{"formula": "SrEuMgWO6", "sg": "F-43m, no. 216", "xc": "DFT-r2SCAN", "theoretical density [g/cm3]": 7.34, "energy relative to competing phases [meV per atom]": 16, "E_coh per atom [eV atom⁻¹]": 6.07}